## monoclinic Hf₃NbSe₈ (C2/m, No. 12)
PET-MAD-S 1.6 (machine-learned potential) results
unit cell volume (Z = 2): 592.0 Å³
volume per atom: 24.67 Å³

## tetragonal ScTiGe (I4/mmm, No. 139)
DFT-r2SCAN results
unit cell volume: 224.4 Å³
number of formula units Z: 4

## Al5InGa2Te4Se4 (Pm)
HSE06+D3 results
unit cell volume: 461.1 Å³
number of formula units Z: 1

## rhombohedral Sc₂Mn₃Fe (R-3m, No. 166)
SevenNet-0 (machine-learned potential) results
unit cell volume (hexagonal axes, 18 atoms): 249.9 Å³
volume per atom: 13.88 Å³

## triclinic C₁₃H₁₀Ag₃As₂NO₅ (P-1, No. 2)
r²SCAN+rVV10 results
unit cell volume: 786.1 Å³
number of formula units Z: 2
volume per atom: 11.56 Å³

## cubic molybdenum (Mo) (Im-3m, No. 229)
PET-OMat-S (machine-learned potential) results
unit cell volume: 31.58 Å³
number of atoms in the cell: 2

## Ir2Ni (Pnma)
DFT-r2SCAN results
unit cell volume: 157.9 Å³
number of formula units Z: 4

## tetragonal BaCu₂GaS₄ (I-42m, No. 121)
DFT-PBEsol results
unit cell volume: 330.0 Å³
number of formula units Z: 2

## LuY3In4(AsO4)8 (I-42m)
B3LYP results
unit cell volume: 1237 Å³
number of formula units Z: 2

## MnFe2Pt4Ni5 (Pmmm)
SevenNet-l3i5 (machine-learned potential) results
unit cell volume: 155.6 Å³
number of atoms in the cell: 12
volume per atom: 12.97 Å³

## L12 Ni₃Fe
rev-vdW-DF2 results
unit cell volume (4 atoms): 43.41 Å³

## hexagonal AlB₅N₆ (P-62m, No. 189)
GFN1-xTB (tight binding) results
unit cell volume: 122.8 Å³
number of formula units Z: 1

## Cd2HgS3 (Cmc21)
PET-OMAD-S (machine-learned potential) results
unit cell volume (Z = 4): 598.3 Å³

## monoclinic Pd₂CuZn (C2/m, No. 12)
DFT-PBEsol results
unit cell volume (Z = 2): 108.4 Å³

## monoclinic Hg₂Sn₂As₃Sb (C2, No. 5)
BEEF-vdW results
unit cell volume: 515.9 Å³
number of atoms in the cell: 16
volume per atom: 32.25 Å³

## monoclinic Ag₇Cu₈GaAl₁₆S₃₂ (Cm, No. 8)
r²SCANh results
unit cell volume (Z = 2): 2529 Å³
volume per atom: 19.76 Å³

## tetragonal Fe₂PaVO₈ (I-4m2, No. 119)
r²SCAN+U results
unit cell volume: 287.5 Å³
number of atoms in the cell: 24
volume per atom: 11.98 Å³

## trigonal ScAlN₂ (P3m1, No. 156)
DFT-PBE results
unit cell volume: 50.24 Å³
number of formula units Z: 1

## cubic spinel Ge₂SiN₄
MACE-MPA-0 (machine-learned potential) results
unit cell volume: 537.2 Å³
number of formula units Z: 8
volume per atom: 9.593 Å³

## rhombohedral Ni₈GaAl (R-3m, No. 166)
DFT-r2SCAN results
unit cell volume (hexagonal axes): 655.8 Å³
number of formula units Z: 6

## monoclinic Ta₂Te₃ (C2/m, No. 12)
rev-vdW-DF2 results
unit cell volume (Z = 4): 525.2 Å³

## trigonal Ni₂PtCu₄Al₃ (P3m1, No. 156)
DFT-PBEsol results
unit cell volume: 137.3 Å³
number of atoms in the cell: 10
volume per atom: 13.73 Å³

## VN (I41md)
DFT (LDA) results
unit cell volume (8 atoms): 65.72 Å³
volume per atom: 8.215 Å³

## orthorhombic gallium orthovanadate (GaVO₄) (Cmcm, No. 63)
CHGNet 0.3.0 (machine-learned potential) results
unit cell volume: 290.9 Å³
number of formula units Z: 4
volume per atom: 12.12 Å³